We ran r2SCAN on LaPt₂Si₂ (space group P4/nmm, No. 129) and found that its unscreened plasma energy of free electrons is 4.60 eV, its least unscreened plasma energy over polarisations is 2.46 eV, its lowest plasmon is 16.37 eV, its plasmonic quality −ε1/ε2 at 633 nm is 0.04, its sunlight absorbed by an opaque piece is 44 % and its daylight through a 10 nm film is 38 %.
We ran r2SCAN on Nb₂Ga (space group P4₂/mnm, No. 136) and found that its unscreened plasma energy of free electrons is 2.28 eV, its lowest plasmon is 19.42 eV, its plasmonic quality −ε1/ε2 at 633 nm is 0.20, its sunlight absorbed by an opaque piece is 37 %, its daylight through a 10 nm film is 19 % and its width of hyperbolic range is 0.00 eV.
We ran r2SCAN on Sr₂GaSi (space group P2₁/m, No. 11) and found that its unscreened plasma energy of free electrons is 2.12 eV, its least unscreened plasma energy over polarisations is 1.25 eV, its lowest plasmon is 11.69 eV, its sunlight absorbed by an opaque piece is 59 %, its daylight through a 10 nm film is 33 % and its width of hyperbolic range is 0.13 eV.
When LuRhIn (space group Pnma, No. 62) is calculated with r2SCAN, the unscreened plasma energy of free electrons is 3.91 eV, the least unscreened plasma energy over polarisations is 2.73 eV, the lowest plasmon is 13.72 eV, the sunlight absorbed by an opaque piece is 41 %, the daylight through a 10 nm film is 25 % and the width of hyperbolic range is 0.00 eV.
We ran r2SCAN on CaZnGe (space group Pnma) and found that its unscreened plasma energy of free electrons is 1.69 eV, its least unscreened plasma energy over polarisations is 1.39 eV, its lowest plasmon is 14.03 eV, its sunlight absorbed by an opaque piece is 49 %, its daylight through a 10 nm film is 17 % and its width of hyperbolic range is 0.00 eV.
We ran r2SCAN on LaRuGe (space group I4/mmm, No. 139) and found that its unscreened plasma energy of free electrons is 2.15 eV, its least unscreened plasma energy over polarisations is 1.75 eV, its lowest plasmon is 13.77 eV, its sunlight absorbed by an opaque piece is 50 %, its daylight through a 10 nm film is 20 % and its width of hyperbolic range is 0.00 eV.
When V₄Mo₂Al₃C₃ (space group C2/c, No. 15) is calculated with r2SCAN, the unscreened plasma energy of free electrons is 3.80 eV, the least unscreened plasma energy over polarisations is 2.46 eV, the lowest plasmon is 19.80 eV, the sunlight absorbed by an opaque piece is 47 %, the daylight through a 10 nm film is 29 % and the width of hyperbolic range is 0.00 eV.
We ran r²SCAN+rVV10 on CeEuP₂ (space group R-3m, No. 166) and found that its unscreened plasma energy of free electrons is 0.71 eV, its least unscreened plasma energy over polarisations is 0.55 eV, its lowest plasmon is 11.32 eV, its sunlight absorbed by an opaque piece is 61 %, its daylight through a 10 nm film is 35 % and its width of hyperbolic range is 0.00 eV.